First-principles data

InPbSeI in R3m by r2SCAN+rVV10 -> energy above the convex hull 66 meV/atom, cohesive energy 3.02 eV per atom, crystallographic density D_x 6.40 g/cc, formation energy per atom including spin-orbit coupling -0.481 eV per atom
orthorhombic lithium borohydride by r²SCAN -> energy above the convex hull 0.0 meV/atom, cohesive energy 3.23 eV per atom, crystallographic density D_x 0.70 g/cc [lab value: density 0.66 g/cm³ (orthorhombic)]
Ti3Y2O9 in Pnma by r²SCAN -> energy above the convex hull 52 meV/atom, cohesive energy 6.95 eV per atom, crystallographic density D_x 4.71 g/cc
MgSr2I6 in C2/m by r2SCAN+rVV10 -> energy above the convex hull 38 meV/atom, cohesive energy 3.27 eV per atom, crystallographic density D_x 4.23 g/cc, formation energy per atom including spin-orbit coupling -1.648 eV per atom
CdS2H2 in P-1 by r2SCAN+rVV10 -> energy above the convex hull 28 meV/atom, cohesive energy 2.82 eV per atom, crystallographic density D_x 3.23 g/cc
N2TeS2 in C2/m by r2SCAN+rVV10 -> energy above the convex hull 68 meV/atom, cohesive energy 3.60 eV per atom, crystallographic density D_x 3.10 g/cc, formation energy per atom including spin-orbit coupling 0.058 eV per atom
NpSr3Na2S6 in C2/m by r2SCAN+rVV10 -> energy above the convex hull 28 meV/atom, cohesive energy 4.70 eV per atom, crystallographic density D_x 4.12 g/cc, formation energy per atom including spin-orbit coupling -2.073 eV per atom
SnMn3O8 in P2 by r2SCAN+U -> energy above the convex hull 59 meV/atom, crystallographic density D_x 5.80 g/cc, formation energy per atom including spin-orbit coupling -1.811 eV per atom
LiNbAs2O6 in C2 by r²SCAN -> energy above the convex hull 67 meV/atom, cohesive energy 5.05 eV per atom, crystallographic density D_x 4.17 g/cc
Bi2PoSe2 in R3m by r2SCAN+rVV10 -> energy above the convex hull 0.0 meV/atom, cohesive energy 2.95 eV per atom, crystallographic density D_x 8.33 g/cc, formation energy per atom including spin-orbit coupling -0.267 eV per atom
PuScF6 in Fm-3m by r2SCAN+U -> energy above the convex hull 99 meV/atom, crystallographic density D_x 4.16 g/cc
La7RuCl12 in R-3 by r2SCAN+rVV10 -> energy above the convex hull 88 meV/atom, cohesive energy 4.90 eV per atom, crystallographic density D_x 3.95 g/cc
DyPm2K3Te6 in C2/m by r2SCAN+rVV10 (remark: 4f levels left out) -> energy above the convex hull 1 meV/atom, crystallographic density D_x 5.15 g/cc, formation energy per atom including spin-orbit coupling -1.653 eV per atom
CoAm2S2O14Te2 in P-1 by r2SCAN+U -> energy above the convex hull 0.0 meV/atom, crystallographic density D_x 5.97 g/cc, formation energy per atom including spin-orbit coupling -1.983 eV per atom
Sr2CaB2O6 in C2/m by r²SCAN -> energy above the convex hull 4 meV/atom, cohesive energy 6.30 eV per atom, crystallographic density D_x 4.01 g/cc
KAgSiAs2 in Cmme by r2SCAN+rVV10 -> energy above the convex hull 75 meV/atom, cohesive energy 3.27 eV per atom, crystallographic density D_x 4.01 g/cc
CrCuBaF7 in C2 by r2SCAN+U -> energy above the convex hull 2 meV/atom, crystallographic density D_x 4.93 g/cc
MnB2O4 in C2/c by r2SCAN+U -> energy above the convex hull 27 meV/atom, crystallographic density D_x 3.95 g/cc
NdCuSe2 in P21/c by r²SCAN (remark: 4f levels left out) -> energy above the convex hull 0.0 meV/atom, crystallographic density D_x 6.75 g/cc
NbLiCs2Se4 in Fddd by r2SCAN+rVV10 -> energy above the convex hull 0.0 meV/atom, cohesive energy 3.94 eV per atom, crystallographic density D_x 4.10 g/cc
YCr4Cm3O12 in Pm by r2SCAN+U -> energy above the convex hull 2 meV/atom, crystallographic density D_x 8.99 g/cc, net magnetisation 7 μB per formula unit, formation energy per atom including spin-orbit coupling -3.092 eV per atom
Ga2GeAt6 in R3 by r2SCAN+rVV10 -> energy above the convex hull 32 meV/atom, crystallographic density D_x 6.71 g/cc, formation energy per atom including spin-orbit coupling -0.199 eV per atom
CuRb4CsO2Se in P4/mmm by r2SCAN+rVV10 -> energy above the convex hull 5 meV/atom, cohesive energy 3.06 eV per atom, crystallographic density D_x 3.80 g/cc
C16H12Cl2N4Zn in P-1 by r2SCAN+rVV10 -> energy above the convex hull 232 meV/atom, cohesive energy 5.09 eV per atom, crystallographic density D_x 1.73 g/cc